Simulation summary

- Tl3GaTe4 (I-42m): r2SCAN+rVV10 net moment 0.00 μB/formula unit
- rhombohedral Co3 Nb2 Zn2 (R-3m): SOGGA (remark: another spin order may be lower) net moment 0.80 μB/formula unit
- trigonal Nb1 O72 Ta15 Zn32 (P3): DFT-r2SCAN net moment 0.00 μB/formula unit
- trigonal Gd1 La2 O4 (P-3m1): DFT-r2SCAN net moment 0.00 μB/formula unit